Calculated properties

With r2SCAN meta-GGA, we obtain for Zr4MnCu (P4/mcc) a cell volume of 233.8 Å³ and a number of formula units Z of 2. With r2SCAN meta-GGA, we obtain for BaIr2O6 (R3) a conventional cell volume (hexagonal axes) of 1253 Å³ and a number of formula units Z of 9. With r²SCAN+D3(BJ)-ATM, we obtain for CaCdZn2S4 (Amm2) a volume of the conventional unit cell (16 atoms) of 371.8 Å³ and a volume per atom of 23.24 Å³. Calculations on La2O2Te (I4/mmm) with vdW-DF2 yield a conventional cell volume of 241.9 Å³, a number of formula units Z of 2 and a volume per atom of 24.19 Å³. Calculations on Co4N (P-43m) with DFT (PBEsol) yield a conventional cell volume of 49.92 Å³, a number of atoms in the cell of 5 and a volume per atom of 9.983 Å³. With PET-OMAD-S (machine-learned potential), we obtain for CdZn3Se2Te2 (Cm) a unit-cell volume (16 atoms) of 425.2 Å³. Calculations on Cs2La2CoS5 (P3m1) with r²SCAN+rVV10 yield a unit cell volume (Z = 2) of 584.6 Å³. With HSE06 hybrid DFT, we obtain for Cd4HgSeTe4 (I-4) a cell volume of 679.6 Å³ and a number of atoms in the cell of 20. Calculations on LaAsTe3 (P2_1/m) with PET-MAD-S 1.6 (machine-learned potential) yield a unit cell volume of 310.9 Å³ and a number of atoms in the cell of 10. With DFT (PBEsol), we obtain for Ta8Si3C (P422) a unit cell volume (12 atoms) of 180.7 Å³ and a volume per atom of 15.06 Å³. With DFT (PBE), we obtain for InGa3Al2N6 (Cm) a volume of the conventional unit cell (24 atoms) of 288.8 Å³. Calculations on Ti6AsPO (Cm) with MACE-MPA-0 (machine-learned potential) yield a volume of the unit cell (Z = 2) of 253.5 Å³. With r2SCAN meta-GGA, we obtain for Na3NbS4 (I-43m) a cell volume V (Z = 2) of 365.1 Å³. Calculations on Sr2CaTi2O7 (I4mm) with MACE-MPA-0 (machine-learned potential) yield a unit cell volume (Z = 2) of 310.3 Å³. With r²SCAN+D3(BJ), we obtain for C16H20S2 (P-1) a volume of the conventional unit cell of 345.4 Å³ and a number of formula units Z of 1. With r2SCAN meta-GGA, we obtain for Pd5Si2F2 (P2_1) a unit-cell volume of 285.1 Å³, a number of atoms in the cell of 18 and a volume per atom of 15.84 Å³. With r²SCAN+rVV10, we obtain for MgZnS2 (Pna21) a unit-cell volume of 334.1 Å³ and a number of formula units Z of 4. With MACE-MPA-0 (machine-learned potential), we obtain for PdAuNiSn (P3m1) a cell volume of 75.85 Å³ and a number of formula units Z of 1. With MACE-MPA-0 (machine-learned potential), we obtain for PdPTe (Cm) (remark: doubtful: it relaxed to a cell whose proportions differ from the given one's by over 8%) a cell volume (Z = 2) of 119.8 Å³. Calculations on SrCrN2 (Cmce) with r2SCAN meta-GGA yield a conventional cell volume of 466.9 Å³, a number of atoms in the cell of 32 and a volume per atom of 14.59 Å³. With r²SCAN+U, we obtain for Sr7Cu8MgO16 (I-4m2) a unit cell volume of 825.0 Å³ and a number of formula units Z of 2. With DFT (PBEsol), we obtain for Al2Zr2TeSe (P4mm) a volume of the conventional unit cell of 127.9 Å³ and a number of formula units Z of 1. Calculations on Sc2IrRuCo4C2 (I4/mmm) with PET-OMat-S (machine-learned potential) yield a unit-cell volume of 240.7 Å³ and a number of formula units Z of 2. Calculations on antifluorite Li2O with SCAN yield a volume of the conventional unit cell (12 atoms) of 97.87 Å³.